Computed values

RbHIF7 [P-1] | r²SCAN | modulus of elasticity in shear: 7.7 GPa | E-modulus: 20.0 GPa | negative ratio of transverse to axial strain: 0.31 | D_calc: 3.85 g/cm^3 | bulk modulus of elasticity: 16.9 GPa | Ranganathan–Ostoja-Starzewski anisotropy index: 0.47